| Compound | Theory | Remark | Density of the insulating layer [g/cm3] | High-frequency dielectric constant of the insulator |
|---|---|---|---|---|
| amorphous Y₀.₆Zr₀.₄O₁.₇/InGaP₂ insulator-semiconductor interface | r²SCAN | a learned potential made the glass; this method failed its lab check | 5.171 | 4.077 |
| amorphous Nd₀.₈Sc₀.₂O₁.₅/GaN insulator-semiconductor interface | r²SCAN | a learned potential made the glass | 6.09 | 4.09 |